Compound; Symmetry; Theory; Static birefringence Δn (IPA); Long-wavelength refractive index (IPA); lab value
Mg2SnGeP4; I-4; r2SCAN with independent particles and HSE06's gap, at long wavelengths; 0.044; 2.85; -
CuMnInSe3; Cm; r2SCAN+rVV10 with independent particles and HSE06's gap, at long wavelengths; 0.084; 2.76; -
jacobsite (MnFe2O4); -; r2SCAN+U with independent particles and r2SCAN+U's gap, at long wavelengths; 0.000; 2.42; refractive index = 2.3 (jacobsite, at 589 nm)
gamma-GaSe; -; r2SCAN with independent particles and HSE06's gap, at long wavelengths; 0.025; 2.71; GaSe (phase not stated): size of the birefringence = 0.35 (single crystal, approximate), refractive index = 2.75 (single crystal, at 1547 nm)
m-ZrO2; -; r2SCAN with independent particles and G0W0's gap, at long wavelengths; 0.078; 2.09; size of the birefringence = 0.07 (baddeleyite, greatest minus least index), refractive index = 2.13 (monoclinic, at 589 nm)